Calculations on a Se atom occupying a Si site in a-Hf0.1818Si0.1818N0.1818O0.4545 with HSE06 (remark: this method failed its lab check in oxides; a learned potential made the glass) yield a std. dev. of the 0/-1 charge transition level (above VBM, over sites) of 0.58 eV.

With HSE06, we obtain for an interstitial C atom in a-In0.1429Ga0.1429Zn0.1429O0.5714 (remark: this method failed its lab check; a learned potential made the glass; only 2 of 6 sites gave a value) a std. dev. of the +2/+1 charge transition level (above VBM, over sites) of 0.41 eV, a std. dev. of the +1/0 charge transition level (above VBM, over sites) of 0.11 eV and a std. dev. of the 0/-1 charge transition level (above VBM, over sites) of 0.07 eV.